Calculated properties

Task: estimate the r²SCAN result for La2Pt3CuSb4 (space group P-4m2).
Answer: reflection dip wavelength λ_dip 700 nm and reflectance at the dip 46 %

Task: estimate the r²SCAN result for Y2NiRh4B4 (space group Fmmm, #69).
Answer: computed E_gap 0.0 eV

Q: What does PBEsol give for Mg3CdTe4 (space group P-43m, #215)?
A: The lowest optical-branch frequency at the BZ center (negative for an imaginary mode) is 39.31 cm-1, the κl,avg (300 K) is 5.593 W/m·K and the mean κ_lat of the monoisotopic crystal at T = 300 K is 5.698 W/m·K.

Q: What does LDA give for Ba2AlGa3Se8 (space group Pm, #6)?
A: The hole effective mass (harmonic mean over directions) is 0.788 mₑ.

Task: estimate the r²SCAN result for Ga2AlCrS6 (space group C2/c, #15) (at 300 K).
Answer: 50% thermal conductivity accumulation frequency 51 cm-1 and 90% thermal conductivity accumulation frequency 103 cm-1

Task: estimate the r²SCAN+DMFT at 600 K with a fixed double counting, paramagnetic result for Cs2Ti2NbTe5 (space group P-6m2, #187) (double counting: fixed, bands: r2scan, kelvin: 600).
Answer: DMFT spectral gap in the paramagnetic state 0.0 eV, largest screened local moment along one axis from paramagnetic DMFT 0.91 μ_B and largest equal-time local moment ⟨m_z²⟩^(1/2) from dynamical mean-field theory (DMFT) 1.78 μ_B

Task: estimate the HSE06 result for BaAlAgGe2 (space group I-4m2) (remark: doubtful: it includes the strain energy of another functional's geometry).
Answer: heat of formation -0.4 eV per atom

Q: What does MPB, on r²SCAN with the gap of HSE06 give for Ti3Sn7O20 (space group Cmmm, #65)?
A: The minimum wavelength for anomalous GVD in a waveguide is 625 nm.